K2GeH2 [P-1], wavelength: 555, thickness: 200 | DFT (r2SCAN) | redness a*: 10 | yellowness b*: 3 | chroma C*: 11 | share of sunlight that a flat surface absorbs: 70 % | transmittance of daylight through a film 200 nm thick: 8 % | width of the hyperbolic range of photon energy: 0.20 eV